Calculated properties

Task: estimate the HSE06 with r²SCAN's spin-orbit shift result for the 2D heterostructure PdSe2/MoTe2.
Answer: calculated band gap of MoTe2 1.37 eV and calculated band gap of PdSe2 2.25 eV